According to PBE, Sc2Be15Al2 [R-3m] has a ρ of 2.38 g/cc, an energy relative to competing phases of 70 meV atom⁻¹, an E_coh of 3.88 eV per atom and a DOS at EF of 0.19 per eV per atom.
At the PBE level, Ni5Sb2 [C2/m] shows a ρ of 9.27 g/cc, an energy relative to competing phases of 3 meV atom⁻¹, an E_coh of 4.32 eV per atom and a DOS at EF of 0.80 per eV per atom.
According to r2SCAN, InTaS2 [R3m] has a ρ of 7.07 g/cc, an energy relative to competing phases of 25 meV atom⁻¹, an E_coh of 5.05 eV per atom and a DOS at EF of 0.40 per eV per atom.
Experimentally, SnO2 (cassiterite, P42/mnm) has a density of 6.9 g/cm³ (average for mineral). Experimentally, SnO2 (rutile, P42/mnm) has a cohesive energy of 330 kcal/mol. At the r2SCAN level, alpha-PbO2-type SnO2 [Pbcn] shows a ρ of 7.03 g/cc, an energy relative to competing phases of 17 meV atom⁻¹ and an E_coh of 4.83 eV per atom.
According to PBEsol, PrPd5Cu2 [I4/mmm] has a ρ of 10.76 g/cc and a DOS at EF of 0.31 per eV per atom.
According to PBE, V2AlB6 [P6/mmm] has a ρ of 4.41 g/cc, an energy relative to competing phases of 28 meV atom⁻¹, an E_coh of 6.23 eV per atom and a DOS at EF of 0.29 per eV per atom.
According to r2SCAN+rVV10, Ba3SbI3 [Pmmm] has a ρ of 4.46 g/cc and an E_coh of 3.81 eV per atom.
At the r2SCAN+U level, Sr2FeUO6 [P2_1/c] shows a ρ of 6.68 g/cc.
At the r2SCAN level, Li8Sn [R-3] shows a ρ of 1.72 g/cc, an E_coh of 1.95 eV per atom and a DOS at EF of 0.27 per eV per atom.
According to r2SCAN, alpha-BaZn2As2 has a ρ of 5.99 g/cc, an energy relative to competing phases of -113 meV atom⁻¹ and an E_coh of 2.98 eV per atom.
According to r2SCAN, MnCo2As [Fm-3m] has a ρ of 8.72 g/cc, an energy relative to competing phases of 60 meV atom⁻¹, an E_coh of 4.08 eV per atom and a DOS at EF of 0.28 per eV per atom.
At the r2SCAN level, YAlC [Cmcm] shows a ρ of 4.32 g/cc, an energy relative to competing phases of -4 meV atom⁻¹, an E_coh of 5.62 eV per atom and a DOS at EF of 0.12 per eV per atom.